Calculated properties

Q: What does r²SCAN shifted to the HSE06 gap give for Cr2ScKO8 in P-3m1, no. 164?
A: The energy at which direct absorption first reaches 1 per micrometre is 3.92 eV, the calculated absorption edge offset above E_g is 0.21 eV, the energy at which direct absorption first reaches 10 per micrometre is 3.98 eV, the direct absorption coefficient at 589 nm is 0.00 per μm and the ideal solar cell efficiency for a 0.5 μm thick absorber with direct absorption only is 0.1 %.

Task: estimate the r²SCAN+U shifted to the HSE06 gap result for Rb2KUCl6 in C2/m.
Answer: energy at which direct absorption first reaches 1 per micrometre 3.18 eV, calculated absorption edge offset above E_g 0.35 eV, energy at which direct absorption first reaches 10 per micrometre 3.37 eV, direct absorption coefficient at 589 nm 0.00 per μm and ideal solar cell efficiency for a 0.5 μm thick absorber with direct absorption only 2.3 %

Q: What does r²SCAN+U shifted to the HSE06 gap give for VZnNaCl6 in P-31c, no. 163?
A: The energy at which direct absorption first reaches 1 per micrometre is 2.93 eV, the calculated absorption edge offset above E_g is 0.10 eV, the energy at which direct absorption first reaches 10 per micrometre is 5.36 eV, the direct absorption coefficient at 589 nm is 0.00 per μm and the ideal solar cell efficiency for a 0.5 μm thick absorber with direct absorption only is 2.7 %.

Q: What does r²SCAN shifted to the HSE06 gap give for VBiCaO5 in P-1, no. 2?
A: The energy at which direct absorption first reaches 1 per micrometre is 4.12 eV, the calculated absorption edge offset above E_g is 0.10 eV, the energy at which direct absorption first reaches 10 per micrometre is 4.38 eV, the direct absorption coefficient at 589 nm is 0.00 per μm and the ideal solar cell efficiency for a 0.5 μm thick absorber with direct absorption only is 0.0 %.

Q: What does r²SCAN shifted to the HSE06 gap give for BiCa2K3O6 in C2/m, no. 12?
A: The energy at which direct absorption first reaches 1 per micrometre is 3.47 eV, the calculated absorption edge offset above E_g is 0.13 eV, the energy at which direct absorption first reaches 10 per micrometre is 3.75 eV, the direct absorption coefficient at 589 nm is 0.00 per μm and the ideal solar cell efficiency for a 0.5 μm thick absorber with direct absorption only is 1.3 %.

Q: What does r²SCAN+U+rVV10 shifted to the HSE06 gap give for CsCdMnCl5 in C2/c?
A: The energy at which direct absorption first reaches 1 per micrometre is 4.66 eV, the calculated absorption edge offset above E_g is 0.21 eV, the energy at which direct absorption first reaches 10 per micrometre is 5.82 eV, the direct absorption coefficient at 589 nm is 0.00 per μm and the ideal solar cell efficiency for a 0.5 μm thick absorber with direct absorption only is 0.0 %.

Task: estimate the r²SCAN+rVV10 shifted to the HSE06 gap result for MoTlO2F3 in Imma, no. 74.
Answer: energy at which direct absorption first reaches 1 per micrometre 4.49 eV, calculated absorption edge offset above E_g 0.15 eV, energy at which direct absorption first reaches 10 per micrometre 5.10 eV, direct absorption coefficient at 589 nm 0.00 per μm and ideal solar cell efficiency for a 0.5 μm thick absorber with direct absorption only 0.0 %

Q: What does r²SCAN shifted to the HSE06 gap give for Sr2CaTeO6 in R-3?
A: The energy at which direct absorption first reaches 1 per micrometre is 5.95 eV, the calculated absorption edge offset above E_g is 0.57 eV, the energy at which direct absorption first reaches 10 per micrometre is 6.32 eV, the direct absorption coefficient at 589 nm is 0.00 per μm and the ideal solar cell efficiency for a 0.5 μm thick absorber with direct absorption only is 0.0 %.

Q: What does r²SCAN shifted to the HSE06 gap give for CsNa3Li12Ge4O16 in I4/m?
A: The energy at which direct absorption first reaches 1 per micrometre is 6.08 eV, the calculated absorption edge offset above E_g is 0.30 eV, the energy at which direct absorption first reaches 10 per micrometre is 6.50 eV, the direct absorption coefficient at 589 nm is 0.00 per μm and the ideal solar cell efficiency for a 0.5 μm thick absorber with direct absorption only is 0.0 %.

Task: estimate the r²SCAN+U+rVV10 shifted to the HSE06 gap result for NiAg2K2Cl6 in C2/m, no. 12.
Answer: energy at which direct absorption first reaches 1 per micrometre 3.86 eV, calculated absorption edge offset above E_g 0.13 eV, energy at which direct absorption first reaches 10 per micrometre 5.76 eV, direct absorption coefficient at 589 nm 0.00 per μm and ideal solar cell efficiency for a 0.5 μm thick absorber with direct absorption only 0.2 %

Q: What does r²SCAN+U+rVV10 shifted to the HSE06 gap give for C12H18Co3N4O18 in P-1, no. 2?
A: The energy at which direct absorption first reaches 1 per micrometre is 3.09 eV, the calculated absorption edge offset above E_g is 0.06 eV, the energy at which direct absorption first reaches 10 per micrometre is 3.29 eV, the direct absorption coefficient at 589 nm is 0.00 per μm and the ideal solar cell efficiency for a 0.5 μm thick absorber with direct absorption only is 3.5 %.

Q: What does r²SCAN+rVV10 shifted to the HSE06 gap give for K3In3SnBr8 in R-3m?
A: The energy at which direct absorption first reaches 1 per micrometre is 3.57 eV, the calculated absorption edge offset above E_g is 0.30 eV, the energy at which direct absorption first reaches 10 per micrometre is 4.03 eV, the direct absorption coefficient at 589 nm is 0.00 per μm and the ideal solar cell efficiency for a 0.5 μm thick absorber with direct absorption only is 0.9 %.